Compound, Symmetry, Functional, Result
Ca3Ga3Sn2VO14, P321, r²SCAN, volume of the conventional unit cell 297.9 Å³; number of formula units Z 1
Sc2Ba2O2Te3, C2/m, SevenNet-0 (machine-learned potential), volume of the conventional unit cell 486.7 Å³; number of atoms in the cell 18
CsGeSb, P63mc, MACE-MPA-0 (machine-learned potential), volume of the conventional unit cell (6 atoms) 215.2 Å³
Sn7Si5, P3m1, GFN1-xTB (tight binding), volume of the conventional unit cell (Z = 1) 343.0 Å³; volume per atom 28.58 Å³
Au2MnGd2, Immm, r²SCAN, volume of the conventional unit cell (Z = 2) 231.5 Å³
ReAlO5, P-43m, GGA-PBEsol, volume of the conventional unit cell (Z = 4) 488.0 Å³; volume per atom 17.43 Å³
BaSeS, P4/mmm, r²SCAN+rVV10, volume of the conventional unit cell 181.9 Å³; number of atoms in the cell 6
Hg3CdS4, P3m1, PET-OMat-S+D3(BJ) (machine-learned potential), volume of the conventional unit cell 206.1 Å³; number of formula units Z 1